Compound & Space group & Method & Result \\
\hline
WMnPd6 & P4/mmm, #123 & r2SCAN & sizes of spin moments (with spin-orbit coupling, W) 0.22 μB; sizes of spin moments (with spin-orbit coupling, Mn) 4.30 μB; net spin moment (with spin-orbit coupling) 5.10 μB per formula unit \\
LiCuPu2O2Se2 & P-4m2, #115 & r2SCAN & sizes of spin moments (with spin-orbit coupling, Pu) 4.18 μB; net spin moment (with spin-orbit coupling) 9.67 μB per formula unit \\
TiTa3Fe8 & R3m, #160 & r2SCAN & sizes of spin moments (with spin-orbit coupling, Ti) 0.84 μB; sizes of spin moments (with spin-orbit coupling, Fe) 2.37 μB; net spin moment (with spin-orbit coupling) 15.43 μB per formula unit \\
Rb2TlCeSe4 & P2/m, #10 & r2SCAN+rVV10 & sizes of spin moments (with spin-orbit coupling, Ce) 0.73 μB \\
(NO2)OsF6 & Cmmm, #65 & r2SCAN+rVV10 & sizes of spin moments (with spin-orbit coupling, Os) 1.36 μB \\
SnMoO4 & Cmmm, #65 & r2SCAN & sizes of spin moments (with spin-orbit coupling, Mo) 1.15 μB; net spin moment (with spin-orbit coupling) 2.00 μB per formula unit \\
Cr4USe8 & R-3m, #166 & r2SCAN & sizes of spin moments (with spin-orbit coupling, U) 1.97 μB; net spin moment (with spin-orbit coupling) 13.90 μB per formula unit \\
Cs5PtBi2 & R-3m & r2SCAN+rVV10 & sizes of spin moments (with spin-orbit coupling, Pt) 0.22 μB \\
Ti6FeSb2 & P-62m, #189 & r2SCAN & sizes of spin moments (with spin-orbit coupling, Fe) 1.49 μB; net spin moment (with spin-orbit coupling) 0.74 μB per formula unit \\
Tl2Cu2NiF6 & C2/m, #12 & r2SCAN+U & sizes of spin moments (with spin-orbit coupling, Ni) 1.74 μB \\
MnFe3Sn2(PO4)6 & R3 & r2SCAN+U & sizes of spin moments (with spin-orbit coupling, Mn) 4.12 μB; net spin moment (with spin-orbit coupling) 1.00 μB per formula unit \\
Ta2FeSi2 & C2/m, #12 & r2SCAN & sizes of spin moments (with spin-orbit coupling, Fe) 0.76 μB \\